DFT results

- SmPS₄ [I4₁/acd, #142]: DFT (r2SCAN) highest lattice vibrational frequency 596 cm^-1, phonon band centre 250 cm^-1, Debye temperature ΘD based on the mean phonon frequency ⟨ω⟩ 481 K, largest phonon band gap 125 cm^-1, zero-point energy (ZPE) 46.6 meV atom⁻¹, specific heat at constant volume at 298 K 0.415 J/g·K
- fluorite CdF2 [Fm-3m]: PBE0 formation energy per atom -2.33 eV/atom; vs experiment: formation enthalpy -164.9 kcal/mol, or -2.384 eV/atom (298 K)
- Sr6ZrO8 [Fm-3m]: DFT (r2SCAN) softest optical mode frequency at q = 0 (negative if unstable) 70.00 cm^-1, average high-frequency dielectric constant 3.387, isotropically averaged refractive index n(λ → ∞) 1.841, signed birefringence (nε − nω) 0.000
- Ti2W10Re3Mn [R-3m]: DFT (r2SCAN) density ρ 17.14 g/cm^3, energy relative to the most stable decomposition products 86 meV atom⁻¹, cohesive energy (E_coh) 7.27 eV/atom, total DOS at the Fermi energy 0.48 per eV per atom
- NiNb₃Se₆ [P6₃22, #182]: DFT (r2SCAN) Bader volume averaged over Ni sites 11.2 Å³, Bader volume averaged over Nb sites 14.3 Å³, Bader volume averaged over Se sites 24.2 Å³
- CoAgAl2 [P4/mmm]: DFT (r2SCAN) average volume per atom 13.8 Å^3/atom
- SrCaFe(PO₄)₂ [P-1, #2]: r2SCAN+U single-axis rms displacement u_rms (Sr, 0 K) 0.043 Å, single-axis rms displacement u_rms (Ca, 0 K) 0.048 Å, single-axis rms displacement u_rms (Fe, 0 K) 0.045 Å, single-axis rms displacement u_rms (P, 0 K) 0.041 Å, single-axis rms displacement u_rms (O, 0 K) 0.060 Å
- HBiSe₂O₆, neutral oxygen vacancy (V(O)) (site 4 of 6) in a sheet, 30-atom host supercell: DFT (PBEsol) (remark: doubtful) E_vac − E_CBM 2.86 eV